According to r²SCAN with the gap of HSE06, with independent particles, KTi2SbO6 (P-3) has a film extinction coefficient at 193 nm of 1.31 and a Re(ñ) of the film at 193 nm of 2.11.
According to r²SCAN with the gap of HSE06, with independent particles, Pb₂Ti₃O₈ (#12) has a film extinction coefficient at 193 nm of 1.00 and a Re(ñ) of the film at 193 nm of 2.33.